DFT results

r²SCAN run on ZrMoFe4 in F-43m finished: real part of the relative permittivity at 633 nm = -1.3, absorptive part ε2 of the complex permittivity for 633 nm light = 29
HSE run on Am₂OCl₈ in Immm, orthorhombic finished: theoretical lowest direct bandgap = 0.97 eV
r²SCAN run on ZnGaON in Pca2₁, orthorhombic, at 300 K finished: median mean free path of heat carriers = 310 nm, median group velocity of heat-carrying phonons = 3.2 km s⁻¹, κ-weighted median phonon relaxation time = 74 ps
r2SCAN+rVV10 run on Ba₁₁AlAs₉ in Iba2, orthorhombic finished: ΔHf = -1.33 eV atom⁻¹
r²SCAN run on Hf₃Ir₂Sn₃ in P6̄2m, hexagonal (remark: metallic, and in good metals electrons carry most of the heat) finished: K/μ = 2.33, longitudinal speed of sound = 4.17 km s⁻¹, vt = 2.18 km s⁻¹, Debye-averaged speed of sound = 2.44 km s⁻¹, Debye temp. = 268 K, amorphous limit of the lattice thermal conductivity = 0.65 W m-1 K-1
r²SCAN run on MgZr₆Fe₂ in Immm, orthorhombic finished: largest on-site spin moment (sphere-integrated) = 1.50 μB
HSE run on Cs2NaMnH6 in P-3m1 finished: maximum local spin moment = 2.141 μB
r²SCAN run on barium orthotitanate in I4/mmm, tetragonal finished: mean Bader basin volume V_Bader of Ba = 23.0 Å3, mean Bader basin volume V_Bader of Ti = 6.9 Å3, mean Bader basin volume V_Bader of O = 13.6 Å3
r²SCAN run on maricite-type AgMgVO₄ finished: principal component of the electric field gradient at the silver site = 8.39 ×10²¹ V/m², ηQ(Ag) = 0.25, principal component of the electric field gradient at the magnesium site = 2.09 ×10²¹ V/m², ηQ(Mg) = 0.68, size of the Mg NMR quadrupolar coupling CQ = 10.1 MHz, highest nuclear quadrupole resonance frequency of magnesium = 2.81 MHz
HSE06+SOC run on Bi₂GeO₅ in C2/c, monoclinic, n-type carriers finished: largest ratio of power factor to scattering time at 300 K = 7.0 ×10¹⁰ W/(m K² s), largest ratio of power factor to scattering time at 600 K = 11 ×10¹⁰ W/(m K² s), largest ratio of power factor to scattering time at 900 K = 12 ×10¹⁰ W/(m K² s)
r2SCAN+rVV10 run on La₆AsP₂Se₃ in C2/m, monoclinic finished: unscreened Drude plasma energy = 3.78 eV, smallest principal value of unscreened ħω_p = 3.54 eV, energy of the lowest-lying plasmon = 1.52 eV, spectral width of the transmission window above the plasmon = 0.53 eV, solar absorptance of an opaque sample = 58 %, luminous transmittance of a 10 nm thick film = 71 %
r2SCAN+SOC run on C₉H₁₁N₃S₂ in P1̄, triclinic finished: energy separation of the spin-split valence bands = 0.00 meV, coefficient α of the SOC-induced valence-band spin splitting = 0.00 eV Å, CB spin splitting = 0.00 meV, SOC-induced spin-splitting parameter α (conduction band) = 0.00 eV Å
r2SCAN+U+rVV10 run on KSrMoCl₆ in P3̄1c, trigonal finished: hole effective mass in the ab plane = 7.5 m_e, c-axis hole mass mh,c = 4.2 m_e
r2SCAN+rVV10 with HSE06 band edges run on AgScO₂ (0001) on Si (100), coincidence cell 4 finished: band offset VBM(AgScO₂) − VBM(Si) = -0.922 eV, band offset CBM(AgScO₂) − CBM(Si) = 1.48 eV
PET-MAD-S 1.6 (machine-learned potential) run on Pd₅Al in C2/m, monoclinic finished: softest optical mode frequency at q = 0 (negative if unstable) = 64.48 cm-1
r2SCAN+rVV10 shifted to the HSE06 gap run on C5H5NCl2 in P21/m finished: optical absorption edge at 1 μm⁻¹ (direct transitions only) = 4.00 eV, theoretical E_onset − Eg = 0.00 eV, optical absorption edge at 10 μm⁻¹ (direct transitions only) = 4.20 eV, coefficient of direct absorption for 589 nm light = 0.00 per μm, ideal solar cell efficiency η (thickness L = 0.5 μm, direct absorption) = 0.0 %
r2SCAN+rVV10 run on MoO₃ (100)/La₂Zr₂O₇ (110) finished: work of separation = 0.31 J/m², shortest distance across the interface = 2.39 Å, interfacial dipole energy = 1.01 eV
r2SCAN+D4 run on Be₃Mn₄Si₃O₁₂S in P4̄3n, cubic finished: modulus of elasticity in shear (isotropic) = 46.0 GPa, polycrystalline elastic modulus E = 123 GPa, isotropic Poisson's ratio = 0.335, C11 = 172 GPa, C12 = 101 GPa, C13 = 101 GPa
r²SCAN run on Ga₈P₂As₃Sb₃ in P3m1, trigonal finished: a-axis length = 4.082 Å, lattice constant c = 26.96 Å
r²SCAN run on Mg14AlSn in Amm2 finished: number of 3p electrons per aluminum atom in filled states = 3.1, mean energy of the filled aluminum 3p states measured from the Fermi level = -2.82 eV, number of 5s electrons per tin atom in filled states = 1.8, mean energy of the filled tin 5s states measured from the Fermi level = -7.41 eV, number of 5p electrons per tin atom in filled states = 3.8, mean energy of the filled tin 5p states measured from the Fermi level = -3.09 eV
r2SCAN+rVV10 run on P63/mmc Ru(0001) on R-3m NaN3(01-12) finished: shortest distance across the interface = 2.26 Å, interfacial dipole energy = 2.15 eV
r2SCAN+rVV10 shifted to the HSE06 gap run on Rb₂TcI₅Br in I4mm, tetragonal finished: long-wavelength refractive index = 2.28, optical dielectric constant = 5.21, real part of the complex refractive index at 589 nm = 2.84, optical birefringence (λ → ∞) = 0.073, optical birefringence at 589 nm = 0.196, optical absorption edge at 1 μm⁻¹ (direct transitions only) = 2.04 eV
r²SCAN run on Ca4Al6CrO16 in I-4 finished: incompressibility = 79 GPa
r2SCAN+rVV10 run on CsMnTe₂ in C2/m, monoclinic finished: mean Bader basin volume V_Bader of Cs = 37.6 Å3, mean Bader basin volume V_Bader of Mn = 13.9 Å3, mean Bader basin volume V_Bader of Te = 43.0 Å3
r2SCAN+SOC run on Ba(PF6)F in P-1 finished: bandgap (r2SCAN, SOC included) = 7.38 eV
r²SCAN run on Ba₃Gd₂O₅(O₂) in C2/m, monoclinic finished: volume per atom = 18.4 Å3/atom
r²SCAN run on Sr₃Ga₄ in Immm, orthorhombic finished: strontium 4d density of states at the Fermi energy per eV per strontium atom = 0.48, gallium 4s density of states at the Fermi energy per eV per gallium atom = 0.006, gallium 4p density of states at the Fermi energy per eV per gallium atom = 0.63
r2SCAN+rVV10 run on TiSi (001)/BiOF (001) finished: shortest distance across the interface = 1.99 Å, interfacial dipole energy = 0.434 eV
HSE run on Cs₂RbPuCl₆ in P2₁/c, monoclinic finished: theoretical lowest direct bandgap = 3.77 eV
optB86b-vdW run on Mg2CoCu3 in R-3m finished: theoretical energy band gap = 0.00 eV
HSE run on Cs3ZnH5 in I4/mcm, H vacancy, site 4c at 0 0 0 (remark: further charges may be stable) finished: ε(+/0) − Ev = 2.36 eV, Ec − ε(+/0) = 1.35 eV
r²SCAN run on ZrOSe in P2₁3, cubic, at 600 K finished: cubic force at classical thermal amplitudes (% of harmonic) = 19, 4ph percentage of the scattering rate of heat-carrying modes = 5, wave-like tunneling share of κL in percent = 5